Calculated properties

Within r2SCAN, monoclinic Cu3 F2 O2 (P2_1/c) (T = 300 K) is found to have a lattice thermal conductivity κL of 3.9 W/(m K), a lattice thermal conductivity κ_pure of isotopically pure material of 3.9 W/(m K), a polycrystalline lattice thermal conductivity (100 nm grain size) of 2.8 W/(m K), a thermal diffusivity due to phonons of 1.3 mm²/s, a volumetric heat capacity at constant volume of 3.00 MJ/(m³ K) and a specific-heat-weighted anharmonic phonon linewidth in percent of frequency of 3.5. orthorhombic Ba3 Fe1 S5 (Pnma) (T = 300 K) was studied in r2SCAN+rVV10 (remark: metallic, and in good metals electrons carry most of the heat; the lattice part leaves out scattering by electrons, so may be too high), where its lattice thermal conductivity κL equals 0.60 W/(m K), its lattice thermal conductivity κ_pure of isotopically pure material equals 0.61 W/(m K), its polycrystalline lattice thermal conductivity (100 nm grain size) equals 0.54 W/(m K), its thermal diffusivity due to phonons equals 0.41 mm²/s, its volumetric heat capacity at constant volume equals 1.46 MJ/(m³ K) and its specific-heat-weighted anharmonic phonon linewidth in percent of frequency equals 4.7.